Computed values

Rb4AlGa3Si2Ge2 (Imm2), +1.6% uniaxial strain along [001]
functional: r²SCAN50
remark: doubtful: the k-mesh, or the interpolation on it, may be too coarse
calculated energy band gap: 2.30 eV